First-principles data

Q: What does AM05 give for MnNiGeSn in F-43m, no. 216?
A: The cell volume V is 253.7 Å³ and the number of formula units Z is 4.

Q: What does r2SCAN+U give for MgMnO4 in Cmcm, no. 63?
A: The cell volume V is 285.8 Å³ and the number of formula units Z is 4.

Task: estimate the revTPSS result for β-PbF2.
Answer: cell volume V 209.4 Å³ and number of formula units Z 4

Q: What does PBE give for AgO in I41/a, no. 88?
A: The cell volume V is 452.8 Å³ and the number of formula units Z is 16.

Task: estimate the LDA result for CaAl2Te4 in P-42m, no. 111.
Answer: cell volume V (7 atoms) 242.3 Å³

Q: What does SevenNet-0 (machine-learned potential) give for MgTi2CSn in P4/mmm, no. 123?
A: The cell volume V is 78.94 Å³ and the number of formula units Z is 1.

Task: estimate the r2SCAN+rVV10 result for Cu3AsP in P-3m1.
Answer: cell volume V (Z = 4) 302.0 Å³ and volume per atom 15.10 Å³

Task: estimate the rVV10 result for TiSn2Se6 in C2/m, no. 12.
Answer: cell volume V 462.5 Å³ and number of atoms in the cell 18

Q: What does r2SCAN+U give for Cs4Co3F12 in R-3m, no. 166?
A: The cell volume V (hexagonal axes, Z = 3) is 1078 Å³ and the volume per atom is 18.92 Å³.

Task: estimate the PBE result for C15 TaV2 in Fd-3m.
Answer: cell volume V (24 atoms) 362.9 Å³ and volume per atom 15.12 Å³

Task: estimate the PBE result for CdBeSeTe in Pmm2, no. 25.
Answer: cell volume V (4 atoms) 103.6 Å³ and volume per atom 25.90 Å³

Q: What does r2SCAN+rVV10 give for GeBi2Te4 in R-3m, no. 166?
A: The cell volume V (hexagonal axes, 21 atoms) is 683.2 Å³.

Task: estimate the r2SCAN+D3(BJ)-ATM result for Mo2RuCu in P4mm, no. 99.
Answer: cell volume V 56.41 Å³ and number of atoms in the cell 4

Q: What does HSE06 give for TaRh2Al in P4/mmm, no. 123?
A: The cell volume V is 57.06 Å³, the number of atoms in the cell is 4 and the volume per atom is 14.27 Å³.

Q: What does r2SCAN give for Mg2Ag5 in C2/c?
A: The cell volume V is 492.5 Å³, the number of formula units Z is 4 and the volume per atom is 17.59 Å³.

Task: estimate the r2SCAN result for BaSr3SiI4 in C2/m, no. 12.
Answer: cell volume V 1581 Å³ and number of atoms in the cell 36

Q: What does HSE06 give for CaMgIn in P4/nmm, no. 129?
A: The cell volume V is 169.4 Å³, the number of formula units Z is 2 and the volume per atom is 28.23 Å³.

Q: What does r2SCAN+U give for YBi11W4Te4O42 in P1, no. 1?
A: The cell volume V (Z = 1) is 822.7 Å³ and the volume per atom is 13.27 Å³.

Task: estimate the r2SCAN+U result for ScMoI2Cl4 in Pmma.
Answer: cell volume V (16 atoms) 541.8 Å³

Q: What does r2SCAN give for Zr8MnRu3O2 in R-3m, no. 166?
A: The cell volume V (hexagonal axes) is 1420 Å³ and the number of formula units Z is 6.

Task: estimate the r2SCAN+U result for CdNiF5 in C2/c, no. 15.
Answer: cell volume V 371.0 Å³ and number of formula units Z 4

Q: What does rev-vdW-DF2 give for AlBN2 in P21/m, no. 11?
A: The cell volume V (Z = 2) is 89.22 Å³.

Task: estimate the r2SCAN result for CuInCl4 in P-42c, no. 112.
Answer: cell volume V 320.8 Å³ and number of formula units Z 2

Task: estimate the r2SCAN result for NaYW2O8 in I-4, no. 82.
Answer: cell volume V 302.9 Å³ and number of formula units Z 2

Task: estimate the LDA result for SiH3Br in Pmn21, no. 31.
Answer: cell volume V 145.3 Å³, number of formula units Z 2 and volume per atom 14.53 Å³

Task: estimate the PBE result for Sn2GeSi3N8 in Pm, no. 6.
Answer: cell volume V (14 atoms) 177.0 Å³ and volume per atom 12.65 Å³

Task: estimate the HSE06 result for Ba4Sr2Ta2O11 in I4/m, no. 87.
Answer: cell volume V (38 atoms) 632.7 Å³

Q: What does r2SCAN give for Er2B2O5Cl2 in Pbam, no. 55?
A: The cell volume V (Z = 4) is 775.3 Å³.

Q: What does PW91 give for RuCuTi2 in P4/mmm?
A: The cell volume V is 58.41 Å³ and the number of atoms in the cell is 4.

Task: estimate the PET-MAD-S 1.6 (machine-learned potential) result for NbZn2Tl in P4/mmm, no. 123.
Answer: cell volume V (Z = 1) 68.79 Å³ and volume per atom 17.20 Å³

Task: estimate the r2SCAN result for fluorite HfH2.
Answer: cell volume V 103.3 Å³ and number of formula units Z 4

Task: estimate the r2SCAN+rVV10 result for CsW(O2)F5 in C2, no. 5.
Answer: cell volume V 301.7 Å³ and number of atoms in the cell 18